Simulation summary

Crystal & Space group & Method & Result \\
\hline
Hg₂CdSe₂S & Cmc2₁ & r2SCAN+rVV10 & net moment 0.00 μB per atom \\
La₃NiPd₃ & Imm2 & r²SCAN & permittivity at 633 nm (ε1) -1.3; permittivity at 633 nm (ε2) 20 \\